Simulation summary

NdTe2 (P4/nmm) by GGA-PBEsol → volume of the conventional unit cell 176.0 Å³, number of formula units Z 2, volume per atom 29.33 Å³
GaAl2Sb3 (P3m1) by SevenNet-l3i5 (machine-learned potential) → cell volume 180.5 Å³, number of atoms in the cell 6